Simulation summary

## cesium thallium nickel oxide (Cs₂TlNiO₄) (P1̄, #2)
r2SCAN+U results
cell volume V (16 atoms): 418.1 Å³

## B2 YRh (Pm-3m)
r2SCAN meta-GGA results
cell volume V (2 atoms): 39.86 Å³